Calculated properties

Compound; Symmetry; Theory; Remark; Result
orthorhombic Cd1 Mg2 Se5 Zn2; Imm2; r2SCAN and r2SCAN+rVV10; signs depend on the cell's orientation; "13 component of the linear electro-optic tensor r 2.19 pm/V; 51 component of the linear electro-optic tensor r 2.13 pm/V; 23 component of the linear electro-optic tensor r -1.73 pm/V; 42 component of the linear electro-optic tensor r -1.73 pm/V; 33 component of the linear electro-optic tensor r 0.11 pm/V"
tetragonal F4 O1 W1; I4; r2SCAN and r2SCAN+rVV10; signs depend on the cell's orientation; "33 component of the linear electro-optic tensor r 9.41 pm/V; 13 component of the linear electro-optic tensor r 1.64 pm/V; 51 component of the linear electro-optic tensor r 0.55 pm/V; 41 component of the linear electro-optic tensor r 0.03 pm/V"
rhombohedral Ca1 O6 Sc2 Ti1; R3; r²SCAN; signs depend on the cell's orientation; "11 component of the linear electro-optic tensor r -3.43 pm/V; 33 component of the linear electro-optic tensor r -2.57 pm/V; 51 component of the linear electro-optic tensor r -2.45 pm/V; 13 component of the linear electro-optic tensor r -1.77 pm/V; 22 component of the linear electro-optic tensor r 0.48 pm/V; 41 component of the linear electro-optic tensor r -0.32 pm/V"
tetragonal O1 Se1 Zn2; I-42d; r²SCAN; signs depend on the cell's orientation; "41 component of the linear electro-optic tensor r -1.23 pm/V; 63 component of the linear electro-optic tensor r -1.04 pm/V"
monoclinic Cl3 La3 O7 Si2; P21; r²SCAN; signs depend on the cell's orientation; "41 component of the linear electro-optic tensor r -1.06 pm/V; 22 component of the linear electro-optic tensor r -1.05 pm/V; 32 component of the linear electro-optic tensor r -0.99 pm/V; 43 component of the linear electro-optic tensor r -0.61 pm/V; 63 component of the linear electro-optic tensor r -0.54 pm/V; 52 component of the linear electro-optic tensor r -0.49 pm/V"
Ge3N4; P31c; r²SCAN; signs depend on the cell's orientation; "11 component of the linear electro-optic tensor r -0.31 pm/V; 13 component of the linear electro-optic tensor r 0.30 pm/V; 51 component of the linear electro-optic tensor r 0.29 pm/V; 33 component of the linear electro-optic tensor r 0.01 pm/V"
half-Heusler TaIrGe; -; r²SCAN; signs depend on the cell's orientation; 41 component of the linear electro-optic tensor r -1.12 pm/V
tetragonal O4 Sn1 Ti1; I41md; r²SCAN; signs depend on the cell's orientation; "51 component of the linear electro-optic tensor r -4.49 pm/V; 13 component of the linear electro-optic tensor r 1.74 pm/V; 33 component of the linear electro-optic tensor r -1.44 pm/V"
chalcopyrite-type LiPN2; -; r²SCAN; signs depend on the cell's orientation; "41 component of the linear electro-optic tensor r -0.81 pm/V; 63 component of the linear electro-optic tensor r -0.17 pm/V"
orthorhombic As1 La3 S6; Cmc21; r2SCAN and r2SCAN+rVV10; signs depend on the cell's orientation; "33 component of the linear electro-optic tensor r 14.3 pm/V; 23 component of the linear electro-optic tensor r 1.09 pm/V; 51 component of the linear electro-optic tensor r -0.96 pm/V; 13 component of the linear electro-optic tensor r -0.59 pm/V; 42 component of the linear electro-optic tensor r 0.21 pm/V"
triclinic Al1 In1 Se1 Te3 Zn1; P1; r2SCAN and r2SCAN+rVV10; signs depend on the cell's orientation; "63 component of the linear electro-optic tensor r 5.02 pm/V; 41 component of the linear electro-optic tensor r 4.07 pm/V; 52 component of the linear electro-optic tensor r 4.02 pm/V; 23 component of the linear electro-optic tensor r -1.34 pm/V; 42 component of the linear electro-optic tensor r -0.89 pm/V; 43 component of the linear electro-optic tensor r -0.70 pm/V"
tetragonal O6 Pb2 Ti1 Zr1; P4mm; r²SCAN; signs depend on the cell's orientation; "51 component of the linear electro-optic tensor r 27.9 pm/V; 13 component of the linear electro-optic tensor r 7.06 pm/V; 33 component of the linear electro-optic tensor r 3.92 pm/V"
monoclinic Nb2 O12 S1 Si2; Cc; r²SCAN; signs depend on the cell's orientation; "53 component of the linear electro-optic tensor r 0.49 pm/V; 62 component of the linear electro-optic tensor r 0.45 pm/V; 21 component of the linear electro-optic tensor r 0.19 pm/V; 51 component of the linear electro-optic tensor r 0.02 pm/V"
hexagonal Ca4 H14 Mg3; P-62m; r²SCAN; signs depend on the cell's orientation; 11 component of the linear electro-optic tensor r 0.58 pm/V
cubic Ba1 Ca1 O6 Se1 Sr1; F-43m; r²SCAN; signs depend on the cell's orientation; 41 component of the linear electro-optic tensor r -0.63 pm/V
monoclinic Ba2 Se5 Si1; Cm; r2SCAN and r2SCAN+rVV10; signs depend on the cell's orientation; "53 component of the linear electro-optic tensor r -1.98 pm/V; 51 component of the linear electro-optic tensor r 1.14 pm/V; 31 component of the linear electro-optic tensor r -0.85 pm/V; 23 component of the linear electro-optic tensor r -0.76 pm/V"
monoclinic La1 Mg1 O6 Sr1 Ta1; Pc; r²SCAN; signs depend on the cell's orientation; "42 component of the linear electro-optic tensor r -4.43 pm/V; 23 component of the linear electro-optic tensor r -4.30 pm/V; 13 component of the linear electro-optic tensor r 3.51 pm/V; 51 component of the linear electro-optic tensor r 3.01 pm/V; 11 component of the linear electro-optic tensor r -1.73 pm/V; 31 component of the linear electro-optic tensor r 1.40 pm/V"
triclinic Ba1 Bi2 F12; P1; r2SCAN and r2SCAN+rVV10; signs depend on the cell's orientation; "33 component of the linear electro-optic tensor r -4.36 pm/V; 13 component of the linear electro-optic tensor r -3.73 pm/V; 23 component of the linear electro-optic tensor r -3.09 pm/V; 12 component of the linear electro-optic tensor r 2.57 pm/V; 11 component of the linear electro-optic tensor r 2.39 pm/V; 51 component of the linear electro-optic tensor r -1.81 pm/V"
trigonal Cd1 S5 Zn4; P3m1; r²SCAN; signs depend on the cell's orientation; "33 component of the linear electro-optic tensor r -2.12 pm/V; 51 component of the linear electro-optic tensor r 1.05 pm/V; 13 component of the linear electro-optic tensor r 0.97 pm/V; 22 component of the linear electro-optic tensor r 0.07 pm/V"
monoclinic Be1 Mg1 Se2; Cm; r²SCAN; signs depend on the cell's orientation; "42 component of the linear electro-optic tensor r -0.69 pm/V; 23 component of the linear electro-optic tensor r -0.55 pm/V; 11 component of the linear electro-optic tensor r 0.30 pm/V; 62 component of the linear electro-optic tensor r -0.27 pm/V; 33 component of the linear electro-optic tensor r -0.23 pm/V; 13 component of the linear electro-optic tensor r -0.09 pm/V"
monoclinic Ag1 Ga1 P2 S6; C2; r2SCAN and r2SCAN+rVV10; signs depend on the cell's orientation; "22 component of the linear electro-optic tensor r 0.72 pm/V; 61 component of the linear electro-optic tensor r -0.44 pm/V; 12 component of the linear electro-optic tensor r -0.39 pm/V; 32 component of the linear electro-optic tensor r 0.31 pm/V; 41 component of the linear electro-optic tensor r 0.24 pm/V; 52 component of the linear electro-optic tensor r -0.14 pm/V"
monoclinic Ba2 Ga2 O7 Si1; P21; r²SCAN; signs depend on the cell's orientation; "12 component of the linear electro-optic tensor r 0.07 pm/V; 43 component of the linear electro-optic tensor r 0.03 pm/V"
monoclinic La1 O24 Y15; C2; r²SCAN; signs depend on the cell's orientation; "41 component of the linear electro-optic tensor r 0.03 pm/V; 52 component of the linear electro-optic tensor r -0.01 pm/V"
monoclinic Mg4 S6 Si1; Cc; r²SCAN; signs depend on the cell's orientation; "23 component of the linear electro-optic tensor r -0.75 pm/V; 31 component of the linear electro-optic tensor r -0.45 pm/V; 53 component of the linear electro-optic tensor r -0.36 pm/V; 13 component of the linear electro-optic tensor r -0.28 pm/V; 33 component of the linear electro-optic tensor r -0.25 pm/V; 21 component of the linear electro-optic tensor r 0.22 pm/V"
monoclinic Be1 C1 N2; Cm; r2SCAN and r2SCAN+rVV10; signs depend on the cell's orientation; "13 component of the linear electro-optic tensor r -0.54 pm/V; 51 component of the linear electro-optic tensor r -0.09 pm/V; 53 component of the linear electro-optic tensor r 0.07 pm/V; 31 component of the linear electro-optic tensor r -0.04 pm/V"
triclinic Bi2 La4 O9; P1; r²SCAN; signs depend on the cell's orientation; "33 component of the linear electro-optic tensor r -2.43 pm/V; 12 component of the linear electro-optic tensor r -2.26 pm/V; 62 component of the linear electro-optic tensor r -2.19 pm/V; 63 component of the linear electro-optic tensor r 1.40 pm/V; 43 component of the linear electro-optic tensor r 1.18 pm/V; 31 component of the linear electro-optic tensor r -1.02 pm/V"
rhombohedral Bi2 O6 Sn1 Sr1; R3; r²SCAN; signs depend on the cell's orientation; "51 component of the linear electro-optic tensor r -12.5 pm/V; 13 component of the linear electro-optic tensor r -12.5 pm/V; 33 component of the linear electro-optic tensor r -11.4 pm/V; 22 component of the linear electro-optic tensor r -8.79 pm/V; 41 component of the linear electro-optic tensor r -5.93 pm/V; 11 component of the linear electro-optic tensor r -5.13 pm/V"
orthorhombic Ge1 O2; Ama2; r²SCAN; signs depend on the cell's orientation; "42 component of the linear electro-optic tensor r -1.74 pm/V; 13 component of the linear electro-optic tensor r 1.71 pm/V; 51 component of the linear electro-optic tensor r 1.68 pm/V; 23 component of the linear electro-optic tensor r -1.46 pm/V; 33 component of the linear electro-optic tensor r -0.18 pm/V"
orthorhombic Ba1 O7 Te2 Zn1; Ama2; r²SCAN; signs depend on the cell's orientation; "23 component of the linear electro-optic tensor r 1.32 pm/V; 13 component of the linear electro-optic tensor r 1.29 pm/V; 51 component of the linear electro-optic tensor r 0.55 pm/V; 42 component of the linear electro-optic tensor r 0.52 pm/V; 33 component of the linear electro-optic tensor r 0.10 pm/V"
Ag3TaS4; P-43m; r2SCAN and r2SCAN+rVV10; signs depend on the cell's orientation; 41 component of the linear electro-optic tensor r 0.29 pm/V
SrIn(BF4)F2; P1; r2SCAN and r2SCAN+rVV10; signs depend on the cell's orientation; "51 component of the linear electro-optic tensor r 0.86 pm/V; 22 component of the linear electro-optic tensor r -0.65 pm/V; 41 component of the linear electro-optic tensor r -0.63 pm/V; 32 component of the linear electro-optic tensor r -0.53 pm/V; 62 component of the linear electro-optic tensor r 0.44 pm/V; 33 component of the linear electro-optic tensor r -0.42 pm/V"
Ba3MgTiWO9; P63mc; r²SCAN; signs depend on the cell's orientation; "33 component of the linear electro-optic tensor r 1.84 pm/V; 13 component of the linear electro-optic tensor r 0.26 pm/V; 51 component of the linear electro-optic tensor r -0.18 pm/V"